CrPSeS3 (C2/m); r2SCAN+rVV10; elastic stiffness C46: 0.8 GPa
BaPt3Ag2 (P6/mmm); r2SCAN; elastic stiffness C11: 190 GPa; elastic stiffness C12: 86.9 GPa; elastic stiffness C13: 82.1 GPa; elastic stiffness C33: 235 GPa; elastic stiffness C44: 44.9 GPa
CsV(SO4)2 (P-3); r2SCAN+U; elastic stiffness C11: 73.6 GPa; elastic stiffness C12: 9.8 GPa; elastic stiffness C13: 18.5 GPa; elastic stiffness C33: 36.8 GPa; elastic stiffness C44: 22.6 GPa; elastic stiffness C14: -3.2 GPa
YSc2Te4 (C2/m); r2SCAN+rVV10; elastic stiffness C11: 79.1 GPa; elastic stiffness C12: 31.9 GPa; elastic stiffness C13: 34.8 GPa; elastic stiffness C22: 82.7 GPa; elastic stiffness C23: 27.6 GPa; elastic stiffness C33: 81.8 GPa
C11H14ClN3O2S (P-1, #2); r2SCAN+rVV10; elastic stiffness C24: -0.8 GPa; elastic stiffness C25: 0.5 GPa; elastic stiffness C26: -0.1 GPa; elastic stiffness C34: 0.2 GPa; elastic stiffness C35: -0.3 GPa; elastic stiffness C36: 2.4 GPa
Sc2Pt (Pnma); r2SCAN; elastic stiffness C11: 116 GPa; elastic stiffness C12: 71.6 GPa; elastic stiffness C13: 74.6 GPa; elastic stiffness C22: 149 GPa; elastic stiffness C23: 87.9 GPa; elastic stiffness C33: 153 GPa
AgCdInS3 (Cm, #8); r2SCAN+rVV10; elastic stiffness C11: 92.4 GPa; elastic stiffness C12: 45.4 GPa; elastic stiffness C13: 52.7 GPa; elastic stiffness C22: 85.6 GPa; elastic stiffness C23: 51.9 GPa; elastic stiffness C33: 79.6 GPa
Ti4FeZn (P4/mmm, #123); r2SCAN; elastic stiffness C11: 258 GPa; elastic stiffness C12: 68.2 GPa; elastic stiffness C13: 107 GPa; elastic stiffness C33: 174 GPa; elastic stiffness C44: 86.9 GPa; elastic stiffness C66: 46.9 GPa